DFT results

1. hcp terbium metal (P6_3/mmc, no. 194): optB86b-vdW (remark: 4f moments left out) magnetic moment 0.00 Bohr magnetons per atom; vs observed: saturation moment per atom 9.34 μB (magnetization)